With rVV10, we obtain for orthorhombic carbon diselenide [No. 62] a unit cell volume (12 atoms) of 337.4 Å³.
Calculations on hexagonal SnGe [No. 194] with GFN1-xTB (tight binding) yield a volume of the conventional unit cell of 85.55 Å³ and a number of formula units Z of 2.
Calculations on cubic antiperovskite Ca$_{3}$SnO with DFT-PBE yield a cell volume of 113.7 Å³, a number of formula units Z of 1 and a volume per atom of 22.73 Å³.
Calculations on tetragonal MgGa$_{2}$SiN$_{4}$ [No. 121] with DFT-HSE06 yield a cell volume V (16 atoms) of 174.9 Å³ and a volume per atom of 10.93 Å³.
Calculations on Ti7W5 [Cmmm] with DFT-PBEsol yield a volume of the unit cell (Z = 2) of 382.5 Å³.
With PET-OMat-S (machine-learned potential), we obtain for trigonal In$_{2}$GaPAs$_{2}$ [No. 156] a cell volume of 160.0 Å³, a number of atoms in the cell of 6 and a volume per atom of 26.67 Å³.
Calculations on tetragonal Rb$_{2}$SCl$_{4}$Br$_{2}$ [No. 139] with DFT-PBEsol yield a unit-cell volume of 501.7 Å³ and a number of formula units Z of 2.
With DFT-HSE06, we obtain for InTaO4 [C2/m] a unit cell volume of 340.3 Å³ and a number of atoms in the cell of 24.
Calculations on monoclinic Hf$_{2}$ZrSiS$_{8}$ [No. 8] with DFT-PBE yield a cell volume V of 568.4 Å³ and a number of atoms in the cell of 24.
With DFT-r2SCAN, we obtain for rhombohedral Hf$_{6}$Al$_{7}$ [No. 166] a conventional cell volume (hexagonal axes) of 705.9 Å³ and a number of formula units Z of 3.
Calculations on tetragonal ScInAl$_{2}$N$_{4}$ [No. 123] with SCAN yield a unit cell volume of 82.91 Å³, a number of formula units Z of 1 and a volume per atom of 10.36 Å³.
With EAM (force field), we obtain for orthorhombic FePdPtNi [No. 47] a unit-cell volume of 51.48 Å³ and a number of formula units Z of 1.
Calculations on Sc2GaAlO6 [R3] with DFT-PBE yield a unit cell volume (hexagonal axes) of 316.6 Å³ and a number of atoms in the cell of 30.
With DFT-r2SCAN, we obtain for CaAgSn [Pnma] a unit cell volume (12 atoms) of 295.2 Å³.
Calculations on tetragonal WNb$_{2}$Rh$_{3}$ [No. 123] with r2SCAN+rVV10 yield a cell volume of 90.90 Å³ and a number of formula units Z of 1.
Calculations on triclinic BaSn$_{2}$AsN [No. 2] with DFT-r2SCAN yield a cell volume of 269.5 Å³, a number of atoms in the cell of 10 and a volume per atom of 26.95 Å³.